First-principles data

## FeCr<sub>2</sub>V<sub>3</sub>(PO<sub>4</sub>)<sub>6</sub> [P1]
DFT-HSE06 results
calculated direct gap E<sub>g</sub>^dir: 2.35 eV

## Ni2Se3O8 [C2/c]
r2SCAN+U results
shear modulus of elasticity: 31.5 GPa
modulus of elasticity in tension: 77.8 GPa
Poisson ratio: 0.24
theoretical density: 4.41 g/cm^3
modulus of hydrostatic compression: 48.6 GPa
A^U: 0.64